Simulation summary

Compound  Space group  Functional  Imaginary part of the interband dielectric function at 3 eV  Imaginary part of the interband dielectric function at 5 eV
La2IrPdGe4  Amm2  r²SCAN  11  9.5